Simulation summary

Crystal  Space group  Functional  Remark  Photon energy at which the direct absorption coefficient reaches 1 μm⁻¹ [eV]  Calculated absorption threshold measured from the band-gap energy [eV]  Photon energy at which the direct absorption coefficient reaches 10 μm⁻¹ [eV]  Direct absorption coefficient at 589 nm [per μm]  Photovoltaic efficiency limit of a 0.5 μm film from direct optical transitions [%]
triclinic CsCoVF₆  #2  r²SCAN+U shifted to the HSE06 gap  -  4.16  0.58  7.02  0.00  0.1
tetragonal NaNd(SeO₄)₂  #119  r²SCAN shifted to the HSE06 gap  4f levels left out  6.36  0.58  6.91  0.00  0.0
rhombohedral CsLi₆NbO₆  #166  r²SCAN shifted to the HSE06 gap  -  5.61  0.37  5.71  0.00  0.0
trigonal ordered MnI₀.₅Br₁.₅  #164  r²SCAN+U+rVV10 shifted to the HSE06 gap  -  4.38  0.77  4.98  0.00  0.0
triclinic Lu₂Te₅O₁₃  #2  r²SCAN+rVV10 shifted to the HSE06 gap  -  4.32  0.16  4.50  0.00  0.0
tetragonal Li₇VN₄  #137  r²SCAN shifted to the HSE06 gap  -  4.13  0.66  4.29  0.00  0.0
trigonal CsPbScCl₆  #149  r²SCAN+rVV10 shifted to the HSE06 gap  -  5.01  0.04  5.01  0.00  0.0
K3AmF7  Cm  r²SCAN shifted to the HSE06 gap  -  3.56  0.03  5.95  0.00  0.3
trigonal K₃MgCd₂Cl₉  #164  r²SCAN+rVV10 shifted to the HSE06 gap  -  4.66  0.47  6.69  0.00  0.0
monoclinic C₁₅H₁₈O₂S  #4  r²SCAN+rVV10 shifted to the HSE06 gap  -  4.33  0.09  4.60  0.00  0.0
rhombohedral BaNiH₆  #166  r²SCAN shifted to the HSE06 gap  -  3.48  0.28  3.59  0.00  1.2
rhombohedral ordered TlIn₀.₅Ga₀.₅Cl₃  #148  r²SCAN+rVV10 shifted to the HSE06 gap  -  3.37  0.37  3.39  0.00  1.6